Computed values

* Re3P4 (P-1), Fe substituting for Re (11-fold site), substitution level 1/15: r2SCAN+SOC density of states within about 0.4 eV of the Fermi level 0.399 states/eV per atom
* LiBa5Nb4O15 (R-3m), neutral Ba vacancy (site 1 of 3), 25-atom simulation cell: r2SCAN+rVV10 density of states within about 0.4 eV of the Fermi level 0.437 states/eV per atom